Calculated properties

[r2SCAN meta-GGA] SrAg2GeS4 (Pmn21): formation energy = -0.85 eV/atom